Calculated properties

## ZrSeS2 (P21/m)
r2SCAN+rVV10 results
bandgap pressure coefficient α_P: -36.7 meV/GPa
calculated volume deformation potential of the band gap a_V: 1.29 eV
calculated dE_g^dir/d ln V: 1.04 eV
bulk modulus: 35.3 GPa